Computed values

r²SCAN run on CaLa3O4Se3 in Amm2 finished: electrons per atom (filled shells, Se 4p) = 4.4, band centre from the Fermi level (filled shells, Se 4p) = -2.09 eV
HSE06+D3(BJ) run on Hf2TiSSe5 in Cm, under 1.5 GPa pressure finished: computed band gap = 0.3 eV
a dielectric-dependent hybrid + spin-orbit coupling run on β-Al0.25In0.25Ga1.5O3/β-Al0.25In0.5Ga1.25O3 heterostructure, strained to β-Al0.25In0.5Ga1.25O3 (−201) (remark: this method failed a lab check: barrier for holes) finished: hole barrier from the first layer into the second = -0.186 eV
r2SCAN with HSE06 band edges run on SrLaInO4 in Pca2_1, vacancy on the La sublattice (V_La), at the chemical potential limit most favorable to the defect finished: formation energy with Fermi level in mid gap = 1.03 eV
r²SCAN run on Na2CuP in Cmcm finished: electronic permittivity by r2SCAN = 8.81
r2SCAN+U run on LaNiO3 in R-3c finished: interband ε2 (0.5 eV) = 4.3, interband ε2 (0.75 eV) = 5.3, interband ε2 (1 eV) = 8.0, interband ε2 (1.25 eV) = 8.1, interband ε2 (1.5 eV) = 5.4, interband ε2 (2 eV) = 3.4
r²SCAN run on PbSnSe2 in P4/nmm, (100) surface, 6.5 Å film finished: surface electron affinity = 3.9 eV
r²SCAN run on AcTaO4 in I4_1/a finished: net magnetic moment = 0.0 μB/atom
r²SCAN run on Zr3WN6 in Cmc2_1 finished: hole mass (along c) = 0.87 m_e, hole mass (along a) = 5.5 m_e, hole mass (along b) = 8.8 m_e
HSE06 + spin-orbit coupling run on Sr4SnS5 in I4, conduction electrons finished: highest power factor over relaxation time (300 K) = 37 ×10¹⁰ W/(m K² s), highest power factor over relaxation time (600 K) = 75 ×10¹⁰ W/(m K² s), highest power factor over relaxation time (900 K) = 100 ×10¹⁰ W/(m K² s)
HSE06 run on Fe10OF19 in Amm2 finished: computed band gap = 1.8 eV
r²SCAN run on Nb2WPd in Cmmm finished: elastic constant (C44) = 38.6 GPa, elastic constant (C55) = 65.2 GPa, elastic constant (C66) = 115 GPa
r2SCAN+rVV10 run on ZnSb2F12 in P-1 finished: bulk over shear modulus = 1.48, longitudinal sound speed = 3.44 km/s, transverse sound speed = 2.05 km/s, mean sound speed = 2.27 km/s, Debye temperature = 289 K, minimum lattice thermal conductivity = 0.77 W/(m K)
r2SCAN shifted to the HSE06 gap run on Na3SbO4 in P2/c finished: onset of direct absorption at 1 per μm = 4.52 eV, computed onset above band gap = 0.36 eV, onset of direct absorption at 10 per μm = 5.12 eV, direct absorption at 589 nm = 0.00 per μm, efficiency of an ideal solar cell 0.5 μm thick by direct absorption = 0.0 %
MACE-MPA-0 (machine-learned potential) run on TiV2CrN4 in Imma, Imma order with 62% unlike pairs finished: transverse speed of sound in a polycrystal = 4.005 km/s, elastic Debye temperature = 650.2 K
r2SCAN+U run on CoPO4 in Cmcm finished: energy above hull = 15 meV/atom, density = 4.01 g/cm³